Simulation summary

crystal & space group & functional & conventional cell volume [Å³] & number of formula units Z \\
\hline
Sr4Ti2GeO10 & I4/mmm & HSE & 417.2 & 2 \\